Simulation summary

According to HSE06, trigonal BeCdHgS3 in P3m1 has a unit cell volume of 130.5 Å³ and a number of formula units Z of 1.
According to r2SCAN, monoclinic La8CoIrAu2 in P2/m has a unit cell volume of 380.8 Å³ and a number of atoms in the cell of 12.
According to r²SCAN+SOC, tetragonal RuAuZn2 in P4/mmm has a unit cell volume (4 atoms) of 56.93 Å³.
At the r²SCAN+U+rVV10 level, triclinic CsCdCo2Cl8 in P-1 shows a unit cell volume of 313.6 Å³ and a number of atoms in the cell of 12.